| crystal | theory | energy relative to the diamond structure [meV/atom] |
|---|---|---|
| Si-II | PET-OMat-S (machine-learned potential) | 307.9 |